DFT results

## Sn₆PbGeS₈ (space group Cm)
r²SCAN+rVV10 results
unit cell volume: 778.2 Å³
number of formula units Z: 2

## AlGa₅P₆ (space group Pm)
PET-OMat-S (machine-learned potential) results
unit cell volume: 250.5 Å³
number of atoms in the cell: 12

## SrIr2 (space group Fd-3m)
PET-OMAD-S (machine-learned potential) results
unit cell volume: 445.5 Å³
number of formula units Z: 8

## Ag₂PdSc₃ (space group P4/mmm)
r2SCAN results
unit cell volume (6 atoms): 115.3 Å³

## IrMnLiO₆ (space group P312)
PET-OMat-S (machine-learned potential) results
unit cell volume (Z = 1): 100.8 Å³

## Cs2SN2 (space group R-3m)
HSE06 results
unit cell volume (hexagonal axes, Z = 3): 449.4 Å³

## WDy₆O₁₂ (space group R3̄)
r2SCAN results
unit cell volume (hexagonal axes): 767.2 Å³
number of atoms in the cell: 57

## Pb₄STe₃ (space group P4/mmm)
PET-OMat-S (machine-learned potential) results
unit cell volume (8 atoms): 267.9 Å³

## C₄H₁₂Si (space group Pnma)
SevenNet-l3i5+D3(BJ) (machine-learned potential) results
unit cell volume (68 atoms): 611.5 Å³
volume per atom: 8.992 Å³

## CdMgTe₂ (space group R3m)
PBE+D3(BJ) results
unit cell volume (hexagonal axes, 12 atoms): 402.3 Å³

## Zn₂PdTa₃ (space group P4/mmm)
PBEsol results
unit cell volume: 94.95 Å³
number of atoms in the cell: 6

## CuCaAs (space group P6₃/mmc)
r2SCAN results
unit cell volume (6 atoms): 118.9 Å³